DFT results

rhombohedral Ge2SSe [R-3m] was studied in optB88-vdW, where its conventional cell volume (hexagonal axes) equals 261.1 Å³ and its number of formula units Z equals 3. Within PW91, half-Heusler MgAuSn [F-43m] is found to have a volume of the conventional unit cell of 275.8 Å³ and a number of atoms in the cell of 12. Within PBE, PbSn [P63/mmc] is found to have a volume of the unit cell of 132.8 Å³, a number of formula units Z of 2 and a volume per atom of 33.20 Å³. Within PBEsol, orthorhombic Cu2GaMnSe4 [Fmm2] is found to have a conventional cell volume (32 atoms) of 683.1 Å³. tetragonal MoNb7 [P4/mmm] was studied in PET-MAD-S 1.6 (machine-learned potential), where its unit cell volume (Z = 1) equals 143.1 Å³. Within r2SCAN, monoclinic Al3Fe10Pt17 [C2] is found to have a unit cell volume of 855.6 Å³ and a number of atoms in the cell of 60. Within WC, tetragonal AlCu2Y3 [P4/mmm] is found to have a conventional cell volume of 125.6 Å³ and a number of atoms in the cell of 6. tetragonal CaCuN [P4_2/mmc] was studied in PBEsol, where its cell volume (Z = 2) equals 89.39 Å³. Within PBE, monoclinic CaNH (calcium imide) [P2_1/m] is found to have a unit cell volume of 69.42 Å³, a number of atoms in the cell of 6 and a volume per atom of 11.57 Å³. Within r2SCAN, monoclinic GaO8V3 [Cm] is found to have a cell volume V of 269.1 Å³, a number of formula units Z of 2 and a volume per atom of 11.21 Å³. SrBi2NiSe5 [Cmcm] was studied in r2SCAN, where its unit cell volume (36 atoms) equals 945.7 Å³. PtPd2Al [I4/mcm] was studied in EAM (force field) (remark: doubtful), where its volume of the conventional unit cell (16 atoms) equals 238.3 Å³.